Simulation summary

Crystal; Symmetry; Case; Functional; Remark; Result
Fm-3m Ir(110) on a P42/mnm SnO2(100) substrate; -; -; r2SCAN+rVV10; -; "shortest distance across 1.95 Å; interface dipole -1.66 eV"
Y3Co4B4N3; I4/mmm; neutral N vacancy, N-rich; r2SCAN meta-GGA; -; formation energy 2.2 eV
W5Cr; P4/mmm; -; DFT (PBEsol); -; lowest optical phonon at the zone centre (negative if imaginary) 88.44 cm⁻¹
monoclinic CuAsO2; C2; -; r2SCAN meta-GGA; signs depend on the cell's orientation; "piezoelectric stress coefficient (e34) -0.03 C/m²; piezoelectric stress coefficient (e36) -0.03 C/m²"
tetragonal SrSeO4; I41/a; (101) facet; r2SCAN+rVV10; -; surface energy 0.8 J/m2
Mn5In3O12; P1; -; HSE06 hybrid DFT; -; calculated gap of one spin 4.50 eV
SrCaZnSb2; Cmc21; at 600 K; r2SCAN+rVV10; -; "lattice thermal conductivity (a) 1.3 W/(m K); lattice thermal conductivity (b) 0.87 W/(m K); lattice thermal conductivity (c) 0.70 W/(m K)"
Bi2ZnO4; C2/m; -; r2SCAN+rVV10; -; "gap slope with pressure -23.2 meV/GPa; calculated gap slope with log volume 1.18 eV; calculated least direct gap slope with log volume 1.38 eV; hydrostatic bulk modulus 50.7 GPa"
LaIn2Ge2; P-3m1; -; r2SCAN meta-GGA; -; bulk modulus 59 GPa
monoclinic ordered Cd0.4Zn0.6S; C2; (100) facet, film 4.4 angstroms in thickness; HISS; -; calculated band gap 2.9 eV
tetragonal In3Pt4Y2Ge; P-4m2; -; r2SCAN meta-GGA; -; "mean Bader charge (Y) 1.81 e; mean Bader charge (Pt) -1.23 e; mean Bader charge (In) 0.45 e; mean Bader charge (Ge) -0.07 e"
Ag2InAlO4; Pnnm; -; r2SCAN meta-GGA; -; calculated least direct gap 1.28 eV
FeGaTeO6; P-31c; -; r2SCAN+U; -; "energy above hull 71 meV/atom; density 6.09 g/cm³; formation energy with spin-orbit coupling -1.561 eV/atom"
triclinic V8InZn16Bi7O48; P1; -; r2SCAN meta-GGA; -; magnetic moment 0.0 μB/atom
orthorhombic NiCuBiO4; Imma; -; r2SCAN+U; -; sizes of spin moments (with spin-orbit coupling, Ni) 1.68 μB
monoclinic TiCaSiO5; C2/c; -; r2SCAN meta-GGA; -; "rms displacement along one axis at 298 K (Ca) 0.106 Å; rms displacement along one axis at 298 K (Ti) 0.072 Å; rms displacement along one axis at 298 K (Si) 0.060 Å; rms displacement along one axis at 298 K (O) 0.080 Å"
tetragonal Sn2Pd9Mg; P4/mmm; -; r2SCAN meta-GGA; -; "shear modulus 47.6 GPa; Young's modulus 130 GPa; Poisson ratio 0.36; density 10.7 g/cm³; hydrostatic bulk modulus 158 GPa; universal anisotropy index 1.5"
tetragonal CrMo4; I4/m; -; r2SCAN with spin–orbit coupling; -; "orbital moments (spins along c, Mo) -0.005 μB; orbital moments (spins along a, Mo) -0.005 μB"
rhombohedral Ir2La4Se; R-3m; -; r2SCAN+rVV10; -; "absorption of a small sphere in water (400 to 700 nm) 15 μm²/μm³; absorption of a small sphere in water (700 to 1350 nm) 6.6 μm²/μm³"
monoclinic MnHf2; C2/m; -; PET-OMat-S (machine-learned potential); -; lowest optical phonon at the zone centre (negative if imaginary) 71.14 cm⁻¹
monoclinic VRaF6; C2/m; -; r2SCAN+U shifted to the HSE06 gap; -; "onset of direct absorption at 1 per μm 3.39 eV; calculated onset above band gap 0.15 eV; onset of direct absorption at 10 per μm 6.21 eV; direct absorption at 589 nm 0.00 per μm; efficiency of an ideal solar cell 0.5 μm thick by direct absorption 0.6 %"
4H-SiC–a-Sr0.6Sc0.4O1.2 interface; -; -; r2SCAN with hybrid band edges; a learned potential made the glass; hole barrier 1.704 eV
orthorhombic Ga6Au2Pd; Immm; -; r2SCAN meta-GGA; -; bulk modulus 84 GPa
monoclinic BaCF; C2/m; (001) facet, terminated by F over Ba, from the bulk band edges; r2SCAN meta-GGA; -; surface ionization energy 4.8 eV